Calculated properties

r2SCAN meta-GGA predicts that ZrTi$_2$NiPd$_3$As$_4$ in Pm has an energy above hull of 31 meV/atom, a cohesive energy of 4.74 eV/atom, a states at Fermi level of 0.14 per eV per atom, an unenhanced Sommerfeld coefficient of 3.7 mJ/(mol K²) and a density of 7.82 g/cm³.

PBEsol+DMFT gives CaNiOS in Cmc2$_1$ an electronic heat capacity coefficient γ of 18.816 mJ/(mol K²).

PBEsol+DMFT gives ZrTi$_2$CuO in I4/mcm (on the lattice of ZrTi2PdO) an electronic heat capacity coefficient γ of 15.095 mJ/(mol K²).

r2SCAN meta-GGA predicts that Zr$_2$Fe$_{15}$Al$_2$ in R$\bar{3}$m has an energy above hull of 94 meV/atom, a cohesive energy of 4.72 eV/atom, a states at Fermi level of 0.65 per eV per atom, an unenhanced Sommerfeld coefficient of 29.1 mJ/(mol K²) and a density of 7.04 g/cm³.

r2SCAN meta-GGA predicts that amorphous Ni$_{0.5}$W$_{0.3}$B$_{0.2}$ (remark: a learned potential made the glass) has a states at Fermi level of 0.67 per eV per atom and a bare Sommerfeld coefficient of 1.9 ×10⁻⁴ k_B/K per atom.

r2SCAN meta-GGA gives LaAgAl$_5$ in P4/mmm an energy above hull of 180 meV/atom, a cohesive energy of 3.69 eV/atom, a states at Fermi level of 0.35 per eV per atom, an unenhanced Sommerfeld coefficient of 5.74 mJ/(mol K²) and a density of 4.44 g/cm³.

r2SCAN meta-GGA predicts that manganese hexacyanoosmate(II) (Mn2Os(CN)6) in No. 162 has a vibrational entropy (50 K) of 22 J/(mol K), a vibrational entropy (100 K) of 76 J/(mol K), a vibrational entropy (200 K) of 189 J/(mol K), a vibrational entropy (298 K) of 282 J/(mol K), a vibrational entropy (600 K) of 484 J/(mol K) and a vibrational entropy (1000 K) of 651 J/(mol K).

r²SCAN+rVV10 gives Am$_3$SbTe$_2$ in Immm an energy above hull of 0.0 meV/atom, a cohesive energy of 4.11 eV/atom, a states at Fermi level of 0.67 per eV per atom, an unenhanced Sommerfeld coefficient of 9.48 mJ/(mol K²), a density of 9.40 g/cm³ and a formation energy with spin-orbit coupling of -1.479 eV/atom.

r2SCAN meta-GGA predicts that Y7Pd2Pt2 in Imm2 has an energy above hull of 49 meV/atom, a cohesive energy of 5.23 eV/atom, a states at Fermi level of 0.92 per eV per atom, an unenhanced Sommerfeld coefficient of 23.8 mJ/(mol K²), a density of 7.22 g/cm³ and a formation energy with spin-orbit coupling of -0.827 eV/atom.

r2SCAN meta-GGA predicts that Y$_4$Ni$_3$Ge in Pmm2 has an energy above hull of 39 meV/atom, a cohesive energy of 4.82 eV/atom, a states at Fermi level of 0.72 per eV per atom, an unenhanced Sommerfeld coefficient of 13.52 mJ/(mol K²) and a density of 5.99 g/cm³.

r2SCAN meta-GGA predicts that BaPb$_2$BrF$_5$ in P4/nmm has an isochoric heat capacity (50 K) of 81.9 J/(mol K), an isochoric heat capacity (100 K) of 144.0 J/(mol K), an isochoric heat capacity (200 K) of 194.4 J/(mol K), an isochoric heat capacity (298 K) of 209.7 J/(mol K), an isochoric heat capacity (600 K) of 220.5 J/(mol K) and an isochoric heat capacity (1000 K) of 223.2 J/(mol K).

r2SCAN meta-GGA predicts that Li$_2$In in Cmcm has an energy above hull of 0.0 meV/atom, a cohesive energy of 2.21 eV/atom, a states at Fermi level of 0.25 per eV per atom, an unenhanced Sommerfeld coefficient of 1.74 mJ/(mol K²) and a density of 3.83 g/cm³.